Simulation summary

At the r²SCAN level, L12 TmPt₃ (remark: 4f moments left out) shows a total magnetic moment of 0.00 μB per formula unit.
At the PBE level, manganese arsenide in Pnma shows a total spin moment of 1.62 μB/formula unit.
At the r²SCAN+U level, Cs₃Mg₃VW₃O₁₆ in R3c shows a net magnetic moment of 0.00 μB per formula unit.
At the r²SCAN level, Pb2SnGeS4 in Cm shows a total spin moment of 0.00 μB per formula unit.
According to PBE, Li₇MgSi₂ in P2₁/m has a total magnetic moment of 0.00 μB/formula unit.
At the optPBE-vdW level, Mn2Co3Al in Cmmm shows a net magnetic moment of 8.03 μB per formula unit.
According to HSE06, Cs₂Pb(SeO₃)₂ in R3̄m has a total magnetic moment of 0.00 μB per formula unit.
At the r²SCAN level, Y₂CrMnC₄ in Pmn2₁ shows a net magnetic moment of 0.00 μB per formula unit.
At the HSE06 level, lithium hexafluoroferrate in R3 shows a total spin moment per formula unit of 0.00 μB.
At the r²SCAN level, MgZnHfO₄ in P4₁22 shows a net moment per formula unit of 0.00 μB.
At the r²SCAN level, Ag₂CoTe₂ in Ibam shows a net magnetic moment of 0.00 μB/formula unit.
At the PBEsol level, Ir₂CoPt in P4mm (remark: doubtful; other calculations of this phase find no net moment) shows a magnetic moment of 1.36 μB per formula unit.
According to r²SCAN, GdB2C in Pbam (remark: the magnetic order is undecided) has a magnetic moment of 0.00 μB per formula unit.
At the r²SCAN level, TmY₃Se₃S₃ in I2₁3 (remark: 4f moments left out) shows a total spin moment of 0.00 μB/formula unit.
According to r²SCAN, Na₂Li₃AuS₃ in C2/m has a magnetic moment per formula unit of 0.00 μB.
At the r²SCAN+rVV10 level, LaIn₃S₆ in P2₁/m shows a M_tot per f.u. of 0.00 Bohr magnetons.